Computed values

| Crystal | Symmetry | Theory | Remark | Total magnetic moment per formula unit [μB] |
|---|---|---|---|---|
| CoMgLi2N2 | R3m, rhombohedral | AM05 | not the ground state | 2.13 |
| Ru2CeSi2 | I4/mmm, tetragonal | revPBE+D3 | in its own antiferromagnetic order | 0.00 |
| Au2Ge5Te6Se2 | P-3m1, trigonal | DFT (r2SCAN) | - | 0.00 |
| IrPdRbO6 | P312, trigonal | DFT (r2SCAN) | - | 2.00 |
| infinite-layer SrCuO2 | P4/mmm | r2SCAN+U | - | 0.00 |
| AlCu2Co | Cmmm, orthorhombic | DFT (LDA) | another spin order may be lower | 1.21 |
| AgTlTe | Pnma, orthorhombic | r2SCAN+rVV10 | - | 0.00 |
| α-CoI2 | P-3m1 | r2SCAN+U+rVV10 | - | 0.00 |
| Ca2HfZrSb2 | P-4m2 | r2SCAN+rVV10 | - | 0.00 |
| V2Ga4O9 | Pbam | DFT (r2SCAN) | another spin order may be lower | 4.00 |
| La2ZnPdO6 | P21/c | hybrid DFT (HSE06) | - | 0.00 |
| TcNaCsI6 | P312, trigonal | r2SCAN+rVV10 | - | 0.00 |
| GaO2H2Cl | P21/c, monoclinic | DFT (r2SCAN) | - | 0.00 |
| Au3Nb | Pmmn, orthorhombic | DFT (r2SCAN) | - | 0.00 |
| Zr5AlSn3 | P63/mcm | DFT-PBE | - | 0.00 |
| FeTeO3F | P21/c, monoclinic | r2SCAN+U | - | 0.00 |